When NiLaCa (space group Cmcm) is calculated with GGA-PBEsol, the volume of the conventional unit cell (Z = 4) is 335.5 Å³.

We ran HSE on Sr2MnO3 (space group Immm) and found that its conventional cell volume is 177.5 Å³ and its number of formula units Z is 2.

We ran SevenNet-l3i5 (machine-learned potential) on LuSc2Sn3O6 (space group C2/m) and found that its volume of the conventional unit cell is 374.9 Å³ and its number of formula units Z is 2.

When Ag2CuIn (space group Pmn21) is calculated with PET-OMAD-S (machine-learned potential), the unit cell volume (8 atoms) is 130.8 Å³ and the volume per atom is 16.35 Å³.

When IrBi2O5 (space group Immm) is calculated with r2SCAN+rVV10, the unit cell volume is 208.3 Å³ and the number of formula units Z is 2.

We ran GFN1-xTB (tight binding) on Bi5AsSe3Te3 (space group P3m1) and found that its volume of the conventional unit cell (Z = 1) is 330.6 Å³.

When Cu2FeMn4V5 (space group Pmma) is calculated with r²SCAN, the volume of the unit cell (24 atoms) is 308.9 Å³ and the volume per atom is 12.87 Å³.

We ran Stillinger-Weber (force field) on Zn2CdS3 (space group P3m1) and found that its volume of the conventional unit cell is 128.1 Å³, its number of atoms in the cell is 6 and its volume per atom is 21.35 Å³.